DFT results

1. CaGe (Cmcm): PET-OMAD-S (machine-learned potential) arithmetic mean of the Voigt and Reuss shear moduli 34.94 GPa, VRH-averaged elastic modulus E 84.17 GPa, ν_H 0.205, polycrystalline longitudinal elastic wave velocity v_l 4.910 km s⁻¹, v_t (polycrystal) 2.992 km s⁻¹, Debye temperature from elastic constants 341.2 K
2. CaRh2P2 (I4/mmm, tetragonal): PET-OMAD-S (machine-learned potential) arithmetic mean of the Voigt and Reuss shear moduli 76.16 GPa, VRH-averaged elastic modulus E 193.4 GPa, C11 225.4 GPa, C12 94.48 GPa, C13 96.21 GPa, C33 237.5 GPa
3. CdZnPbO4 (Pmma, orthorhombic): MACE-MPA-0+D3(BJ) (machine-learned potential) arithmetic mean of the Voigt and Reuss shear moduli 37.58 GPa, VRH-averaged elastic modulus E 102.2 GPa, ν_H 0.360, polycrystalline longitudinal elastic wave velocity v_l 4.720 km s⁻¹, v_t (polycrystal) 2.207 km s⁻¹, Debye temperature from elastic constants 308.4 K
4. cubic SrZrO3 (Pm-3m): rigid-ion Morse (force field) arithmetic mean of the Voigt and Reuss shear moduli 100.9 GPa, VRH-averaged elastic modulus E 255.5 GPa, C11 401.2 GPa, C12 71.94 GPa, C44 71.94 GPa, ν_H 0.266; vs expt.: SrZrO3 (Pnma): Poisson's ratio 0.25; SrZrO3 (perovskite, Pnma): Young's modulus 169.5 GPa (ceramic, pressureless sintered, nanoindentation)
5. HfTiN2O (Cc): SevenNet-l3i5 (machine-learned potential) arithmetic mean of the Voigt and Reuss shear moduli 83.80 GPa, VRH-averaged elastic modulus E 221.5 GPa, ω_max(Γ) of the simulation cell 732.6 cm-1, ν_H 0.322, polycrystalline longitudinal elastic wave velocity v_l 6.430 km s⁻¹, v_t (polycrystal) 3.298 km s⁻¹
6. Pd3Pb (Pm-3m, cubic): PET-OMAD-S (machine-learned potential) arithmetic mean of the Voigt and Reuss shear moduli 50.86 GPa, VRH-averaged elastic modulus E 136.4 GPa, C11 196.6 GPa, C12 115.6 GPa, C44 59.22 GPa, ν_H 0.341
7. Si2CSn (Fmm2, orthorhombic), uniaxially strained by +1% along [001]: PBEsol arithmetic mean of the Voigt and Reuss shear moduli 52.38 GPa, VRH-averaged elastic modulus E 133.2 GPa, strain energy per atom 0.770 meV/atom, uniaxial stress σ (positive in tension) 1.422 GPa, ν_H 0.271, polycrystalline longitudinal elastic wave velocity v_l 6.332 km s⁻¹
8. YPtSb (F-43m): PET-OMAD-S (machine-learned potential) arithmetic mean of the Voigt and Reuss shear moduli 52.41 GPa, VRH-averaged elastic modulus E 134.7 GPa, C11 170.0 GPa, C12 71.86 GPa, C44 54.75 GPa, ν_H 0.285